DFT results

Cs$_4$Ag$_3$CuF$_{12}$ (Im$\bar{3}$m) by r²SCAN+U → largest local spin moment inside an integration sphere 1.13 μB
palladium monotelluride (R3m) by DFT (r2SCAN) → net magnetization 0.00 μ_B/atom
SnGe$_2$Te$_6$ (C2/c), (110) facet, t$_{film}$ = 8.7 Å by vdW-DF → E$_{vac}$ − E$_F$ 5.18 eV
C$_6$H$_6$O$_7$ (P2$_1$2$_1$2$_1$) by DFT (r2SCAN) → r2SCAN band gap before spin-orbit correction 4.91 eV